Simulation summary

the Ti-Zn-Ga compound TiZnGa in P-6m2, no. 187 was studied in PET-OMat-S (machine-learned potential), where its compression modulus equals 109 GPa.
wolframite-type gallium niobate was studied in SevenNet-l3i5 (machine-learned potential) (remark: without LO-TO splitting), where its highest Γ-point phonon frequency equals 775 1/cm.
Within r2SCAN+U, the lithium lead nickel oxide LiPb2NiO6 in P1, no. 1 is found to have a me* at 8° from [1−10] of 0.35 m₀, a me* at 13° from [11−1] of 0.39 m₀ and an electron effective mass along a direction 18° from [001] of 0.41 m₀.
the Tm-Au-Sn compound TmAuSn in F-43m, no. 216 was studied in r2SCAN meta-GGA (remark: 4f levels left out), where its energy above the convex hull equals 0.0 meV per atom, its mass per unit volume equals 11.1 g/cc and its heat of formation with spin-orbit effects included equals -0.960 eV/atom.
Within r2SCAN+rVV10, Ca15CrMn2Bi6N6 in P4/mmm, no. 123 is found to have a compression modulus of 64 GPa.
Within r2SCAN+rVV10, Ba4BiAsO in I4mm, no. 107 is found to have an EFG Vzz (Bi) of -10.8 ×10²¹ V/m², an EFG asymmetry parameter η at the Bi site of 0.00, a magnitude of the Bi quadrupole coupling constant of 110 MHz, a highest-frequency Bi NQR line of 18.3 MHz, an EFG Vzz (As) of -3.24 ×10²¹ V/m² and an EFG asymmetry parameter η at the As site of 0.00.
Within r2SCAN meta-GGA, the Ga-Sn compound Ga2Sn in Fd-3m, no. 227 is found to have an imaginary part of the dielectric constant due to interband transitions at 3 eV of 4.2 and an imaginary part of the dielectric constant due to interband transitions at 5 eV of 0.97.
Within r2SCAN meta-GGA, RhGeTe in P2_1, no. 4 is found to have a computed smallest direct band-gap energy Eg,dir of 0.38 eV and a computed band gap with SOC of 0.16 eV.
Ga6N2Sb3As in P1, no. 1 was studied in r2SCAN meta-GGA, where its heat of formation equals -0.13 eV/atom.
the cesium lanthanum palladium oxide CsLaPdO3 in C2/m, no. 12 was studied in r2SCAN meta-GGA, where its energy separation between the two highest valence bands equals 0.09 eV.
Within r2SCAN meta-GGA, Li4Pr3Ge4 in Immm is found to have a room-temperature resistivity of 42.0 μΩ cm.
Fe3Pd8 in C2/m was studied in DFT-LDA, where its total magnetic moment per atom equals 1.07 μ_B/atom.